{"compound": "glassy Si0.55B0.36Al0.09O1.775", "method": "r2SCAN with HSE06's shift", "remark": "a learned potential made the glass", "calculated Tauc gap [eV]": 7.670, "refractive index at 633 nm": 1.483}
{"compound": "RbCON4H", "space_group": "P-1", "method": "r²SCAN", "remark": "without LO-TO splitting", "highest zone-center phonon frequency [cm⁻¹]": 2853}
{"compound": "K2Sr14Ge3Te9", "space_group": "P1", "system": "(001) face", "method": "r2SCAN+rVV10", "remark": "may be polar", "surface energy [J/m²]": 0.61}
{"compound": "TiAuIn", "space_group": "F-43m", "system": "recoil-free γ-ray resonance absorption by gold-197", "method": "r²SCAN", "quadrupole splitting (Au) [mm/s]": 0.00}
{"compound": "CaAg4Sb2", "space_group": "R-3m", "method": "r²SCAN", "volume [Å³ per atom]": 22.4}
{"compound": "Ta2NbMoB4", "space_group": "Amm2", "method": "r²SCAN", "unscreened plasma energy of free electrons [eV]": 5.05, "least unscreened plasma energy over polarisations [eV]": 4.48, "lowest plasmon [eV]": 23.87, "plasmonic quality −ε1/ε2 at 633 nm": 0.06, "sunlight absorbed by an opaque piece [%]": 41, "daylight through a 10 nm film [%]": 23}
{"compound": "SrMg2Ti2O7", "space_group": "Imm2", "method": "r²SCAN", "mean electronic relative permittivity": 4.571, "long-wavelength refractive index (mean over directions)": 2.138}
{"compound": "Hf2CP", "space_group": "P63/mmc", "method": "MACE-MPA-0 (machine-learned potential)", "volume [Å³ per atom]": 15.1}
{"compound": "Cs2VAt5", "space_group": "Fmm2", "method": "r2SCAN+rVV10", "quadrupole coupling size (V) [MHz]": 12.1, "highest NQR line (V) [MHz]": 2.49}
{"compound": "Rh2OS2", "space_group": "P21/c", "method": "r2SCAN+rVV10", "calculated least direct gap [eV]": 0.84}
{"compound": "scheelite hafnium germanate", "method": "WC", "remark": "doubtful", "hole mass (harmonic mean over directions) [m_e]": 1.383}
{"compound": "ordered chalcopyrite zinc tin phosphide", "system": "uniaxial strain ∥ [001]: -0.8%", "method": "DFT-LDA", "lowest optical phonon at the zone centre (negative if imaginary) [cm⁻¹]": 83.56}
{"compound": "TaNb6Sb", "space_group": "Amm2", "method": "r²SCAN", "resistivity times mean free path along worst axis [×10⁻¹⁶ Ω m²]": 21.0}
{"compound": "Y(SeO3)F", "space_group": "P21/m", "system": "H interstitial, growth conditions giving the lowest defect formation energy", "method": "r2SCAN with HSE06 band edges", "formation energy with Fermi level in mid gap [eV]": 1.41}
{"compound": "Hg3SiS2F6", "space_group": "P-3m1", "system": "electrons", "method": "HSE06 + spin-orbit coupling", "Seebeck coefficient at 300 K (doping 1e+18 per cm³) [μV/K]": -450, "Seebeck coefficient at 300 K (doping 1e+19 per cm³) [μV/K]": -255, "Seebeck coefficient at 300 K (doping 1e+20 per cm³) [μV/K]": -92, "Seebeck coefficient at 300 K (doping 1e+21 per cm³) [μV/K]": -20}
{"compound": "PtGeS3", "space_group": "C2/m", "method": "r2SCAN + spin-orbit coupling", "undoped conductivity over relaxation time (900 K) [×10¹⁸ per Ω m s]": 0.0016}